Calculated properties

| Formula | Space group | Functional | Remark | Result |
|---|---|---|---|---|
| tetragonal NiPd2Fe intermetallic | P4/mmm | HSE06 | - | net moment 5.27 μB/formula unit |
| RhTeI | Pmmn | r²SCAN+rVV10 | - | total spin moment 0.00 μB/formula unit |
| hexagonal Fe4SeTe3 | P-6m2 | AM05 | another spin order may be lower | net magnetic moment 6.90 μB per formula unit |
| Cu3GaS4 | I-42m | r2SCAN | - | total spin moment per formula unit 0.00 μB |
| monoclinic O28RuSi7Y8 | Cm | r²SCAN0 | - | net magnetic moment per formula unit 0.00 μB |
| rhombohedral Cr2GeSe6Si | R3 | revPBE | another spin order may be lower | total spin moment 6.0 μB per formula unit |
| monoclinic strontium magnesium silicide SrMg6Si2 | C2/m | r2SCAN | - | net moment per formula unit 0.00 μB |
| tetragonal zirconium selenide Zr4Se5 | I4/m | r2SCAN | - | net moment 0.00 μB per formula unit |
| rutile-type chromium dioxide | - | HSE06 | - | net magnetic moment per formula unit 2.00 μB |
| rhombohedral bismuth sulfide Bi3S4 | R-3m | r²SCAN+D4 | - | net moment 0.00 μB/formula unit |
| rhombohedral iron aluminum oxide FeAlO3 | R-3 | LDA | - | magnetic moment per formula unit 0.00 μB |
| RbScCl3 | P63/mmc | PBE | - | total spin moment 0.21 μB/formula unit |